Simulation summary

At the HSE06 level, Bi2Mg4O9 (space group P-3c1) shows a clamped-ion dielectric permittivity ε(∞) of 4.03, an index of refraction of 2.01, a birefringence δ of 0.034, a sub-bandgap reflectance of 0.112 and a clamped-ion polarisability of 20.7 Å³ per formula unit. At the r2SCAN level, Rb2NaBiF6 (space group Fm-3m) (remark: has imaginary modes) shows a clamped-ion dielectric permittivity ε(∞) of 2.24, an index of refraction of 1.50, a birefringence δ of 0.000, a sub-bandgap reflectance of 0.040, a clamped-ion polarisability of 12.6 Å³ per formula unit and a largest ωLO among the polar modes of 428 1/cm. At the HSE06 level, YGaTeO6 (space group P-31c) shows a clamped-ion dielectric permittivity ε(∞) of 3.49, an index of refraction of 1.87, a birefringence δ of 0.078, a sub-bandgap reflectance of 0.092 and a clamped-ion polarisability of 11.9 Å³ per formula unit. Experiment gives KMnF3 (Pm-3m) an electronic permittivity of 2.1 (cubic perovskite) and a refractive index of 1.4458 (cubic, at 629 nm, 298 K). At the r2SCAN+U and HSE06 level, cubic perovskite KMnF3 (space group Pm-3m) shows a clamped-ion dielectric permittivity ε(∞) of 2.16, an ionic dielectric constant ε_ion of 9.81, an index of refraction of 1.47, a birefringence δ of 0.000, a sub-bandgap reflectance of 0.036 and a clamped-ion polarisability of 4.91 Å³ per formula unit. According to r2SCAN, CdBeO2 (space group Pna21) has a clamped-ion dielectric permittivity ε(∞) of 4.15, an ionic dielectric constant ε_ion of 6.02, an index of refraction of 2.04, a birefringence δ of 0.058, a sub-bandgap reflectance of 0.117 and a clamped-ion polarisability of 5.14 Å³ per formula unit. According to r2SCAN and r2SCAN+rVV10, Ag2SnTeS2 (space group Imm2) has a clamped-ion dielectric permittivity ε(∞) of 9.24, an ionic dielectric constant ε_ion of 3.07, an index of refraction of 3.04, a birefringence δ of 0.284, a sub-bandgap reflectance of 0.255 and a clamped-ion polarisability of 28.1 Å³ per formula unit. At the r2SCANh level, NbSbO4 (space group Pc) shows a clamped-ion dielectric permittivity ε(∞) of 5.43, a minimum optical phonon frequency at q = 0 of 93 1/cm and a highest Γ-point phonon frequency including LO–TO splitting of 823 1/cm. According to HSE06, MgGa2S4 (space group C2/c) has a clamped-ion dielectric permittivity ε(∞) of 5.00, an index of refraction of 2.24, a birefringence δ of 0.076, a sub-bandgap reflectance of 0.146 and a clamped-ion polarisability of 20.1 Å³ per formula unit. At the r2SCAN level, Cd2V2O7 (space group C2/m) shows a clamped-ion dielectric permittivity ε(∞) of 4.27, an ionic dielectric constant ε_ion of 7.74, an index of refraction of 2.07, a birefringence δ of 0.047, a sub-bandgap reflectance of 0.121 and a clamped-ion polarisability of 19.3 Å³ per formula unit. According to HSE06, CsLaNb2O7 (space group P4/mmm) has a clamped-ion dielectric permittivity ε(∞) of 3.97, an index of refraction of 1.99, a birefringence δ of 0.100, a sub-bandgap reflectance of 0.110 and a clamped-ion polarisability of 20.5 Å³ per formula unit. According to HSE06, Ca(AsF6)2 (space group P-4m2) has a clamped-ion dielectric permittivity ε(∞) of 1.90, an index of refraction of 1.38, a birefringence δ of 0.002, a sub-bandgap reflectance of 0.025 and a clamped-ion polarisability of 11.4 Å³ per formula unit. At the r2SCAN level, Zn4Be3Si3O12S (space group P-43n) shows a clamped-ion dielectric permittivity ε(∞) of 3.07, an ionic dielectric constant ε_ion of 3.32, an index of refraction of 1.75, a birefringence δ of 0.000, a sub-bandgap reflectance of 0.075 and a clamped-ion polarisability of 25.9 Å³ per formula unit. At the r2SCAN level, Nd3TaO7 (space group C2221) shows a clamped-ion dielectric permittivity ε(∞) of 4.34, an index of refraction of 2.08, a birefringence δ of 0.037, a sub-bandgap reflectance of 0.123 and a clamped-ion polarisability of 20.3 Å³ per formula unit. At the HSE06 level, Ba3(BO3)As (space group P63/mmc) shows a clamped-ion dielectric permittivity ε(∞) of 4.68, an index of refraction of 2.16, a birefringence δ of 0.021, a sub-bandgap reflectance of 0.135 and a clamped-ion polarisability of 24.3 Å³ per formula unit. At the HSE06 level, Ta2RuPtSn2 (space group I-42d) shows a clamped-ion dielectric permittivity ε(∞) of 17.1, an index of refraction of 4.13, a birefringence δ of 0.004, a sub-bandgap reflectance of 0.372 and a clamped-ion polarisability of 24.0 Å³ per formula unit. At the HSE06 level, YNbPt2Sn2 (space group Pmn21) shows a clamped-ion dielectric permittivity ε(∞) of 16.8, an index of refraction of 4.10, a birefringence δ of 0.027, a sub-bandgap reflectance of 0.369 and a clamped-ion polarisability of 26.4 Å³ per formula unit. According to r2SCAN, Ba3CaSn2O6 (space group P-3m1) (remark: has imaginary modes) has a clamped-ion dielectric permittivity ε(∞) of 4.52, an index of refraction of 2.13, a birefringence δ of 0.052, a sub-bandgap reflectance of 0.130, a clamped-ion polarisability of 29.5 Å³ per formula unit and a largest ωLO among the polar modes of 670 1/cm. According to HSE06, BaMgF6 (space group C2/m) has a clamped-ion dielectric permittivity ε(∞) of 2.68, an index of refraction of 1.64, a birefringence δ of 0.580, a sub-bandgap reflectance of 0.058 and a clamped-ion polarisability of 10.0 Å³ per formula unit. According to HSE06, K3PdH5 (space group P4/mbm) has a clamped-ion dielectric permittivity ε(∞) of 2.94, an index of refraction of 1.71, a birefringence δ of 0.046, a sub-bandgap reflectance of 0.069 and a clamped-ion polarisability of 14.6 Å³ per formula unit. At the r2SCAN and r2SCAN+rVV10 level, ScSbS3 (space group P21/m) shows a clamped-ion dielectric permittivity ε(∞) of 8.15, an ionic dielectric constant ε_ion of 10.4, an index of refraction of 2.85, a birefringence δ of 0.729, a sub-bandgap reflectance of 0.231 and a clamped-ion polarisability of 19.5 Å³ per formula unit. According to HSE06, BiMnS2Cl (space group Pnma) has a clamped-ion dielectric permittivity ε(∞) of 6.95, an index of refraction of 2.64, a birefringence δ of 0.358, a sub-bandgap reflectance of 0.202 and a clamped-ion polarisability of 18.0 Å³ per formula unit. At the HSE06 level, Pd2SnO6 (space group C2/m) shows a clamped-ion dielectric permittivity ε(∞) of 6.57, an index of refraction of 2.56, a birefringence δ of 1.134, a sub-bandgap reflectance of 0.192 and a clamped-ion polarisability of 16.4 Å³ per formula unit. In the lab, MoO3 (Pnma) shows an electronic permittivity of 5 (300 K, average over directions) and a refractive index of 2.3. At the r2SCAN level, MoO3 (space group P6/mmm) (remark: has imaginary modes) shows a clamped-ion dielectric permittivity ε(∞) of 9.63, an index of refraction of 3.10, a birefringence δ of 0.267, a sub-bandgap reflectance of 0.263, a clamped-ion polarisability of 10.5 Å³ per formula unit and a largest ωLO among the polar modes of 857 1/cm. At the r2SCAN+U and HSE06 level, Mg14FeCrO16 (space group Pmmm) shows a clamped-ion dielectric permittivity ε(∞) of 3.21, an ionic dielectric constant ε_ion of 7.29, an index of refraction of 1.79, a birefringence δ of 0.011, a sub-bandgap reflectance of 0.081 and a clamped-ion polarisability of 30.7 Å³ per formula unit. At the r2SCAN level, Cu3VTeS3 (space group R3m) shows a clamped-ion dielectric permittivity ε(∞) of 7.78, an ionic dielectric constant ε_ion of 0.42, an index of refraction of 2.79, a birefringence δ of 0.056, a sub-bandgap reflectance of 0.223 and a clamped-ion polarisability of 27.6 Å³ per formula unit. At the HSE06 level, SrIn2Se2S2 (space group Cccm) shows a clamped-ion dielectric permittivity ε(∞) of 5.52, an index of refraction of 2.35, a birefringence δ of 0.360, a sub-bandgap reflectance of 0.162 and a clamped-ion polarisability of 27.4 Å³ per formula unit. At the r2SCAN and r2SCAN+rVV10 level, AgGaSnS4 (space group I-4) shows a clamped-ion dielectric permittivity ε(∞) of 6.12, an ionic dielectric constant ε_ion of 2.97, an index of refraction of 2.47, a birefringence δ of 0.016, a sub-bandgap reflectance of 0.180 and a clamped-ion polarisability of 24.9 Å³ per formula unit. At the HSE06 level, Sr4BiPO (space group I4mm) shows a clamped-ion dielectric permittivity ε(∞) of 7.05, an index of refraction of 2.66, a birefringence δ of 0.094, a sub-bandgap reflectance of 0.205 and a clamped-ion polarisability of 32.4 Å³ per formula unit. According to HSE06, on the structure from r2SCAN+U, Na3CaFe2(PO4)3 (space group C2/m) has a clamped-ion dielectric permittivity ε(∞) of 2.74. At the r2SCAN and r2SCAN+rVV10 level, Sr3CaSe4 (space group P4/mmm) shows a clamped-ion dielectric permittivity ε(∞) of 4.81, an ionic dielectric constant ε_ion of 6.09, an index of refraction of 2.19, a birefringence δ of 0.002, a sub-bandgap reflectance of 0.140 and a clamped-ion polarisability of 31.3 Å³ per formula unit. According to HSE06, FeAlW2O8 (space group P-1) has a clamped-ion dielectric permittivity ε(∞) of 7.99, an index of refraction of 2.83, a birefringence δ of 0.715, a sub-bandgap reflectance of 0.228 and a clamped-ion polarisability of 20.9 Å³ per formula unit. According to r2SCAN+U and HSE06, CrZrTaO6 (space group P42nm) has a clamped-ion dielectric permittivity ε(∞) of 4.76, an ionic dielectric constant ε_ion of 21.9, an index of refraction of 2.18, a birefringence δ of 0.128, a sub-bandgap reflectance of 0.138 and a clamped-ion polarisability of 13.8 Å³ per formula unit.